Calculated properties

Task: estimate the LDA result for Cd3Ga3Bi3SeS2 (space group Cm, monoclinic).
Answer: unit cell volume (Z = 2) 668.5 Å³

Task: estimate the r2SCAN result for ScZr5In3 (space group P6_3/mcm, hexagonal).
Answer: unit cell volume 404.8 Å³, number of formula units Z 2 and volume per atom 22.49 Å³

Q: What does r2SCAN give for LiAg3O2 (space group Ibam, orthorhombic)?
A: The cell volume (24 atoms) is 335.5 Å³.

Q: What does r2SCAN give for Pt5NiAs (space group P4/mmm, tetragonal)?
A: The unit cell volume (7 atoms) is 108.3 Å³.